Computed values

According to r²SCAN, bcc Cr has a volume of the conventional unit cell (2 atoms) of 22.39 Å³.
At the r²SCAN level, Lu2C2N4O (space group C2/c) shows a unit cell volume of 405.7 Å³ and a number of atoms in the cell of 36.
According to r2SCAN+rVV10, NiGaS2Cl (space group Cc) has a volume of the unit cell of 2789 Å³, a number of formula units Z of 28 and a volume per atom of 19.92 Å³.
According to GGA-PBEsol, Ba4PtP2 (space group P4/mmm) has a unit cell volume (7 atoms) of 223.0 Å³.
At the SevenNet-l3i5 (machine-learned potential) level, ζ′-Ag2Ga shows a conventional cell volume of 157.2 Å³, a number of formula units Z of 3 and a volume per atom of 17.46 Å³.
At the GGA-PBE level, Zr2HfCN2 (space group P3m1) shows a cell volume V of 73.80 Å³ and a number of atoms in the cell of 6.
According to HSE, Al2SbP (space group P-4m2) has a cell volume of 98.40 Å³, a number of formula units Z of 1 and a volume per atom of 24.60 Å³.
According to r²SCAN, YRh2B (space group Pnma) has a unit cell volume of 231.7 Å³, a number of atoms in the cell of 16 and a volume per atom of 14.48 Å³.
At the BEEF-vdW level, PdCuSbSeS (space group Cmc21) shows a unit cell volume (20 atoms) of 424.7 Å³.
According to r2SCANh, Ba2BiInO6 (space group Fm-3m) has a cell volume of 599.6 Å³ and a number of formula units Z of 4.
According to HSE, BaMg6Zn4 (space group P-6m2) has a unit cell volume (11 atoms) of 247.2 Å³.
At the HISS level, Pd4Pt5 (space group I4/mmm) shows a volume of the unit cell (18 atoms) of 268.3 Å³.